Calculated properties

Ga4NP2Sb (P3m1, No. 156) / PBEsol / N(E) within ~0.2 eV of E_F: 0.151 states/eV per atom